{"formula": "La2Ni5C3", "sg": "P4/mbm, tetragonal", "xc": "r2SCAN", "mean Bader charge (La) [e]": 1.56, "mean Bader charge (Ni) [e]": -0.06, "mean Bader charge (C) [e]": -0.94}
{"formula": "ScIrGe", "sg": "Pnma, orthorhombic", "xc": "HSE06 with spin–orbit coupling", "undoped Seebeck coefficient (300 K) [μV/K]": 17, "undoped Seebeck coefficient (600 K) [μV/K]": 22, "undoped Seebeck coefficient (900 K) [μV/K]": 16}